Computed values

According to r2SCAN, triclinic LuIn17Al6O36 (P1) has a unit cell volume (60 atoms) of 714.0 Å³.